Calculated properties

| compound | symmetry | functional | remark | mean electron mass [electron masses] |
|---|---|---|---|---|
| Cd5S2Te3 | Imm2 | optB88-vdW | doubtful: the gap is so narrow that the bands may be inverted | 0.06 |
| Ca2FeTeO6 | P-1 | r²SCAN+U | - | 0.52 |